Within r2SCAN meta-GGA, EuDyCuS3 [Pnma] is found to have a bulk modulus of 61 GPa.
PtAuZn2 [P4/mmm, No. 123] was studied in r2SCAN meta-GGA, where its unscreened plasma energy of free electrons equals 7.56 eV, its least unscreened plasma energy over polarisations equals 6.77 eV, its lowest plasmon equals 14.90 eV, its plasmonic quality −ε1/ε2 at 633 nm equals 1.6, its sunlight absorbed by an opaque piece equals 27 % and its daylight through a 10 nm film equals 45 %.
Within DFT (PBEsol), a cadmium dopant on an aluminum site (Cd_Al) (13-fold site) in LaIr2PdAl4 [R-3m, No. 166] (on 1 of 16 sublattice sites) is found to have a density of states within about 0.4 eV of the Fermi level of 0.410 states/eV per atom.
C10H10Cl2ZnN6O2 [P-1, No. 2] (at the lattice parameters of C10H10Cl2HgN6O2) was studied in HSE06+D3, where its calculated band gap equals 3.7 eV.
Sc6BiSb2Te3 [C2/m, No. 12] was studied in r2SCAN+rVV10, where its reflectance (450 nm) equals 36 %, its reflectance (550 nm) equals 36 %, its reflectance (633 nm) equals 34 % and its reflectance (650 nm) equals 34 %.
Bi4I [C2/m] was studied in r2SCAN+rVV10, where its electrons per atom (filled shells, Bi 6s) equals 1.9, its band centre from the Fermi level (filled shells, Bi 6s) equals -10.42 eV, its electrons per atom (filled shells, Bi 6p) equals 3.0, its band centre from the Fermi level (filled shells, Bi 6p) equals -2.22 eV, its electrons per atom (filled shells, I 5p) equals 5.3 and its band centre from the Fermi level (filled shells, I 5p) equals -2.52 eV.
MgCoGe2 [Cmcm, No. 63] was studied in r2SCAN meta-GGA, where its mean Bader charge (Mg) equals 1.61 e, its mean Bader charge (Co) equals -0.77 e and its mean Bader charge (Ge) equals -0.42 e.
Within r2SCAN+rVV10, YSbI6 [C2, No. 5] is found to have a mean electron mass of 1.20 m_e.